Computed values

Task: estimate the PBEsol result for rhombohedral indium aluminum antimonide In5Al3Sb8 (R3m).
Answer: conventional cell volume (hexagonal axes) 1560 Å³, number of formula units Z 3 and volume per atom 32.50 Å³

Q: What does r2SCAN give for hexagonal Y3Pt8Al19 intermetallic (P63/mmc)?
A: The conventional cell volume (Z = 2) is 1036 Å³.